Simulation summary

Crystal & Symmetry & System & Theory & Result \\
\hline
monoclinic potassium pyrotellurite (K2Te2O5) & P2_1/c & at a temperature of 300 K & r²SCAN & cubic force at classical thermal amplitudes (% of harmonic) 18; four-phonon scattering as a percentage of all scattering of heat-carrying phonons 10; tunnelling contribution as a percentage of thermal conductivity 30 \\
triclinic CuFe2(AsO4)2(OH)2 & P-1 & at a temperature of 300 K & r2SCAN+U & cubic force at classical thermal amplitudes (% of harmonic) 17 \\
orthorhombic La3FeO6 & Cmc2_1 & at a temperature of 300 K & r2SCAN+U & cubic force at classical thermal amplitudes (% of harmonic) 17; four-phonon scattering as a percentage of all scattering of heat-carrying phonons 6; tunnelling contribution as a percentage of thermal conductivity 12 \\